Q: What does r2SCAN+rVV10 give for plutonium trichloride [R-3]?
A: The theoretical lowest direct bandgap is 1.01 eV and the theoretical band gap with SOC is 0.89 eV.